First-principles data

Compound & Symmetry & Case & Method & Remark & Formation enthalpy [eV] \\
\hline
BaSrFe$_{4}$O$_{8}$ (barium strontium iron oxide) & P$\bar{3}$1m & neutral Fe vacancy (V$_\text{Fe}$), in the iron-rich limit & r2SCAN+U & - & 7.48 \\
LaCu$_{4}$GeP$_{2}$ & P4/nmm & neutral La vacancy (V$_\text{La}$), in the lanthanum-rich limit & r²SCAN & - & 3.56 \\
ordered SnSe$_{0.25}$Te$_{0.75}$ & P2/c & neutral Sn-on-Se antisite (Sn$_\text{Se}$), supercell size: 32 atoms, reference: pure elements & vdW-DF-cx & doubtful: it includes the strain energy of another functional's geometry & 1.54 \\
Pd-Au compound PdAu & C2/m & neutral interstitial H atom (H$_\text{i}$), 36-atom supercell, Au-rich conditions & HSE & doubtful: it includes the strain energy of another functional's geometry & -0.22 \\